Calculated properties

- Sr2Hf3O8 (No. 12), gap: own, wavelength: 589, thickness: 500: r2SCAN with independent particles and r2SCAN's gap, at long wavelengths index of refraction n(λ → ∞) at the independent-particle level 1.93, Δn(ω→0) in the IPA 0.083